When V_Sr× in triclinic Sr₃Al₄O₉ in P-1, triclinic (2i site at (0.31, 0.21, 0.46), Sr-rich conditions) is calculated with r2SCAN, the unrelaxed formation energy is 10.74 eV and the change of net moment is 2 μB.
We ran r2SCAN on V_Al× in epsilon-Fe₅Al₈ (24g site at (0.19, 0.19, 0.46), under Al-rich conditions) and found that its unrelaxed formation energy is 1.75 eV and its change of net moment is 0.0 μB.
We ran r2SCAN on V_Gd× in orthorhombic Gd₇YO₁₂ in I2₁2₁2₁, orthorhombic (4b lattice site, (x, y, z) = (0.25, 0.78, 0), Gd-rich chemical potential limit) and found that its unrelaxed formation energy is 15.07 eV and its change of net moment is 6 μB.
We ran r2SCAN on V_O× in orthorhombic antiperovskite Ca₃GeO in Pnma, orthorhombic (O-rich limit) and found that its unrelaxed formation energy is 7.40 eV and its change of net moment is 0.0 μB.
When V_Nb× in Nb (Nb-rich limit) is calculated with r2SCAN, the unrelaxed formation energy is 3.27 eV and the change of net moment is 0.0 μB.
We ran r2SCAN on V_Hf× in L21 Pd₂HfAl (Hf-rich limit) and found that its unrelaxed formation energy is 2.56 eV and its change of net moment is 0.0 μB.
We ran r2SCAN+U on V_O× in orthorhombic GdNiO₃ (8d site (0.2, 0.55, 0.7), O-rich conditions) and found that its unrelaxed formation energy is 3.06 eV.
When V_Se× in tetragonal BiCuOSe in P4/nmm, tetragonal (Se-rich limit) is calculated with r2SCAN, the unrelaxed formation energy is 3.10 eV and the change of net moment is 0.0 μB.
When V_C× in 4H-SiC (under C-rich growth conditions, 2a site at x = 0, y = 0, z = 0.19) is calculated with r2SCAN, the unrelaxed formation energy is 5.38 eV.
When V_Ir× in trigonal PdIrTeO₆ in P-31c, trigonal (Ir-rich limit) is calculated with r2SCAN, the unrelaxed formation energy is 6.30 eV.
When Vac_V× in orthorhombic VNiSi in Pnma, orthorhombic (V-rich limit) is calculated with r2SCAN, the unrelaxed formation energy is 2.59 eV and the change of net moment is 2 μB.
When V_Al× in cubic ordered In₀.₇₅Al₀.₂₅As in P-43m, cubic (Al-rich limit) is calculated with r2SCAN+rVV10, the unrelaxed formation energy is 4.64 eV.
We ran r2SCAN on V_Ni× in tetragonal HfNi₂Si₂ in I4/mmm, tetragonal (Ni-rich limit) and found that its unrelaxed formation energy is 1.63 eV and its change of net moment is 0.0 μB.
We ran r2SCAN on V_O× in cubic CeO₂ (O-rich limit) and found that its unrelaxed formation energy is 4.93 eV and its change of net moment is 0.0 μB.
We ran r2SCAN on V_Sr× in tetragonal Sr₂CuFeO₃S in P4/nmm, tetragonal (2c position, (x, y, z) = (0.25, 0.25, 0.41), strontium-rich environment) and found that its unrelaxed formation energy is 6.53 eV and its change of net moment is 0.0 μB.
When V_Sr× in orthorhombic SrZn₂ in Imma, orthorhombic (Sr-rich limit) is calculated with r2SCAN, the unrelaxed formation energy is 2.28 eV.
When V_Ca× in rhombohedral SrCa₂Pd₂Pt₇ in R-3m, rhombohedral (Ca-rich limit) is calculated with r2SCAN, the unrelaxed formation energy is 3.90 eV and the change of net moment is 0.0 μB.
We ran r2SCAN on V_Nb× in triclinic LaNbO₃(TeO₃) in P-1, triclinic (2i site at (0.32, 0.04, 0.8), Nb-rich conditions) and found that its unrelaxed formation energy is 18.88 eV and its change of net moment is 1 μB.
When V_Al× in orthorhombic FeCo₆Al₅ in Cmmm, orthorhombic (4i site at (0, 0.33, 0), Al-rich conditions) is calculated with r2SCAN (remark: ends as Co on Al's site beside a vacancy of Co), the unrelaxed formation energy is 4.20 eV and the change of net moment is 3.5 μB.
We ran r2SCAN on V_O× in tetragonal tungsten bronze Ba₃Nb₅O₁₅ (oxygen-rich environment, lattice site 2d at (x, y, z) = (0, 0.5, 0)) and found that its unrelaxed formation energy is 6.72 eV and its change of net moment is 0.0 μB.
We ran r2SCAN+rVV10 on V_Sb× in monoclinic BiSb₇Te₁₂ in C2/m, monoclinic (4i site at (0.39, 0, 0.19), Sb-rich conditions) and found that its unrelaxed formation energy is 1.18 eV.
We ran r2SCAN on V_Ge× in tetragonal LaMn₂Ge₂ in I4/mmm, tetragonal (Ge-rich limit) and found that its unrelaxed formation energy is 2.39 eV and its change of net moment is 0.0 μB.
We ran r2SCAN+rVV10 on V_Ba× in orthorhombic BaAg₂Te₂ in Pnma, orthorhombic (Ba-rich limit) and found that its unrelaxed formation energy is 5.27 eV and its change of net moment is 0.0 μB.
When V_Pt× in cubic Ni₇Pt in Fm-3m, cubic (Pt-rich limit) is calculated with r2SCAN, the unrelaxed formation energy is 2.60 eV and the change of net moment is 0.4 μB.